We ran PBEsol on tungstia (P-421m, #113) and found that its unit-cell volume is 222.6 Å³ and its number of formula units Z is 4.